Computed values

r2SCAN+rVV10, against HSE06's band edges predicts that scandium at the germanium position in GeSe₂ (space group Fdd2) has an acceptor level above the VBM of 0.81 eV, a trap depth of the deepest defect level, relative to the nearest band edge of 0.81 eV, a defect emission peak energy of 1.29 eV and a classical capture barrier of 1.10 eV. a hydrogen-like model (on r2SCAN+rVV10's band mass) gives Hg on Sb's site in ScSb3Te6 (space group R-3m) (remark: a hydrogen-like estimate) an acceptor level above the VBM of 0.00 eV and a trap depth of the deepest defect level, relative to the nearest band edge of 0.00 eV. r2SCAN+rVV10, against HSE06's band edges predicts that gold at the cadmium position in CdZn₄Te₅ (space group P3m1) has an acceptor level above the VBM of 0.69 eV, a trap depth of the deepest defect level, relative to the nearest band edge of 0.69 eV, a defect emission peak energy of 0.99 eV and a classical capture barrier of 1.36 eV.